DFT results

Q: What does HSE06+SOC give for electrons in sodalite-type tetracalcium trialuminate?
A: The Seebeck coefficient at 900 K (doping 1e+18 per cm³) is -541 μV/K, the Seebeck coefficient at 900 K (doping 1e+19 per cm³) is -344 μV/K and the Seebeck coefficient at 900 K (doping 1e+20 per cm³) is -161 μV/K.

Task: estimate the r²SCAN+SOC result for electrons in Bi$_{6}$CaO$_{20}$V$_{4}$ in P$\bar{1}$, triclinic (remark: The electrons are so heavy that they may hop rather than move in bands, which the calculation assumes).
Answer: Seebeck coefficient at 900 K (doping 1e+18 per cm³) -760 μV/K, Seebeck coefficient at 900 K (doping 1e+19 per cm³) -561 μV/K, Seebeck coefficient at 900 K (doping 1e+20 per cm³) -363 μV/K and Seebeck coefficient at 900 K (doping 1e+21 per cm³) -164 μV/K

Task: estimate the r²SCAN+SOC result for holes in AlGaTe$_{4}$Zn in I$\bar{4}$, tetragonal.
Answer: Seebeck coefficient at 900 K (doping 1e+18 per cm³) 642 μV/K, Seebeck coefficient at 900 K (doping 1e+19 per cm³) 445 μV/K, Seebeck coefficient at 900 K (doping 1e+20 per cm³) 254 μV/K and Seebeck coefficient at 900 K (doping 1e+21 per cm³) 103 μV/K

Q: What does HSE give for holes in TmBi2O4Br in P4/mmm?
A: The Seebeck coefficient at 900 K (doping 1e+18 per cm³) is 724 μV/K, the Seebeck coefficient at 900 K (doping 1e+19 per cm³) is 526 μV/K, the Seebeck coefficient at 900 K (doping 1e+20 per cm³) is 331 μV/K and the Seebeck coefficient at 900 K (doping 1e+21 per cm³) is 155 μV/K.